Computed values

In2Al6As6BiSb (Cm) / DFT-PBEsol / energy of mixing from InAl3As3Sb and InAl3As3Bi in the P3m1 structure 0.317 meV/atom